DFT results

| formula | space group | theory | result |
|---|---|---|---|
| trigonal In$_2$AlP$_2$As | P3m1, no. 156 | GFN1-xTB (tight binding) | Hill-averaged shear modulus G$_H$ 21.53 GPa; Young's modulus (Voigt–Reuss–Hill average) 58.12 GPa; elastic constant C$_{11}$ 100.7 GPa; elastic constant C$_{12}$ 54.22 GPa; elastic constant C$_{13}$ 43.54 GPa; elastic constant C$_{33}$ 97.16 GPa |
| trigonal Ga$_2$AsS$_2$ | P$\bar{3}$m1, no. 164 | r²SCAN+rVV10 | CBM effective mass 0.45 m_0 |